Crystal	Space group	Method	Remark	Result
Mn3 O11 Sr6	Immm, No. 71	r2SCAN+U	-	unit cell volume (40 atoms) 547.2 Å³
Be2 Ru2 Sm1	I4/mmm, No. 139	DFT-r2SCAN	-	unit-cell volume (10 atoms) 151.9 Å³
Sr2CrSbO6	C2/m	PET-OMat-S (machine-learned potential)	-	cell volume (20 atoms) 255.3 Å³; volume per atom 12.76 Å³
Cd2 Hg1 S4 Zn1	Amm2, No. 38	PET-MAD-S 1.6+D3(BJ) (machine-learned potential)	-	unit-cell volume 377.7 Å³; number of formula units Z 2
PdAu3Al4	R3	DFT-r2SCAN	-	unit cell volume (hexagonal axes, 24 atoms) 379.7 Å³
HfZr7Mo8O32	I-42m	r2SCAN+U	-	cell volume 1010 Å³; number of atoms in the cell 96
Mo2 S7 Se1 W2	Pm, No. 6	PET-OMAD-S+D3(BJ) (machine-learned potential)	-	cell volume 199.7 Å³; number of formula units Z 1
In1 Ni1 O3	P6₃/mmc, No. 194	DFT-PBE	-	volume of the conventional unit cell 114.5 Å³; number of atoms in the cell 10; volume per atom 11.45 Å³
Cl6 Sn1 U1	P-31c, No. 163	r2SCAN+U	-	cell volume (16 atoms) 492.2 Å³
Ag1 S1 Tl1	Pnma, No. 62	PET-MAD-S 1.6 (machine-learned potential)	doubtful: it relaxed to a cell whose proportions differ from the given one's by over 8%	volume of the unit cell (12 atoms) 296.5 Å³; volume per atom 24.71 Å³
AlTaO4	P21	DFT-PBEsol	-	conventional cell volume (12 atoms) 117.7 Å³
Li1 P7 Sr1	P2₁3, No. 198	r2SCANh	-	volume of the conventional unit cell 937.8 Å³; number of formula units Z 4